Computed values

SCAN gives the strontium palladium silicide SrPdSi in P63/mmc (remark: doubtful: it includes the strain energy of another functional's geometry) a formation energy of -0.73 eV/atom. HSE06 predicts that the barium silver manganese bromide BaAg2MnBr8 in P-1 has a computed VBM–CBM gap of 0.97 eV. r2SCAN+rVV10 gives C30H20Co2N6O8 in P-1 a number of electrons in occupied 2p states per N atom of 3.3, an occupied N 2p band center relative to the valence band maximum of -5.91 eV, a number of electrons in occupied 1s states per H atom of 0.7 and an occupied H 1s band center relative to the valence band maximum of -6.92 eV. rigid-ion Morse (force field) gives ZrSnO4 in Cmmm a lowest q = 0 optical phonon frequency ν_opt (minus sign if imaginary) of 157.7 cm⁻¹.